DFT results

GaAlTeO6 (space group P42nm), gap: G0W0 by MPB, on r2SCAN with the gap of G0W0@r2SCAN => shortest wavelength at which a waveguide's dispersion is anomalous 514 nm